Simulation summary

compound; space group; functional; remark; result
Ru (0001)–MoSi2N4 monolayer interface; -; r²SCAN+rVV10 with HSE06 band edges; this method failed a lab check: a barrier's change between two contacts, against spectra; "electron barrier 0.324 eV; hole barrier 2.05 eV"
GaN–Al0.9375In0.0625N heterointerface, coherently strained to (0001)-oriented Al0.4375Ga0.5625N; -; HSE06+SOC; this method failed a lab check: barrier for holes; hole barrier from the first layer into the second 0.671 eV
zirconium iron germanide ZrFe3Ge2; P6_3/mmc, no. 194; r2SCAN; -; "colour CIELAB (L*) 78; colour CIELAB (a*) 2; colour CIELAB (b*) 7; colour CIELAB (C*) 7"
Sm3SbO3; C2/m, no. 12; r²SCAN shifted to the HSE06 gap; -; "refractive index at long wavelengths 2.85; electronic permittivity 8.14; refractive index at 589 nm 3.12; birefringence at long wavelengths 0.559; birefringence at 589 nm 0.475; onset of direct absorption at 1 per μm 1.58 eV"
LaCu3O4; Pm-3n; r2SCAN; -; net magnetic moment 0.00 μB per atom
amorphous La36Si34Al30 oxynitride with 15% N; -; r²SCAN+rVV10; a learned potential made the glass; "Cahill-Pohl minimum thermal conductivity at 300 K 0.94 W/(m K); Cahill-Pohl minimum thermal conductivity at high temperature 1.1 W/(m K); longitudinal speed of sound 5.53 km/s; transverse speed of sound 2.81 km/s"
palladium tin antimonide Pd6SnSb2; P-62m, no. 189; PBEsol; without LO-TO splitting; highest zone-center phonon frequency 200 cm⁻¹
Cr-Ga compound CrGa2; P4/mmm, no. 123; r2SCAN; -; "interband ε2 (3 eV) 22; interband ε2 (5 eV) 11"